Within HISS, Zr4Al in I4/m is found to have a minimum optical phonon frequency ω_min at the Γ point (imaginary modes negative) of 81.38 1/cm.

Within r2SCAN+rVV10, Cs5Nb2S4Br9 in Immm (at T = 300 K) is found to have a κ_lat (a axis) of 0.61 W m-1 K-1, a κ_ph ∥ b of 0.45 W m-1 K-1 and a c-axis lattice thermal conductivity of 0.44 W m-1 K-1.